First-principles data

Crystal  Theory  Shortest interfacial contact distance [Å]  Dipole potential step across the interface [eV]
tetragonal TaO2 (110) on a hexagonal MnTe (0001) substrate  r2SCAN+rVV10  2.07  -0.43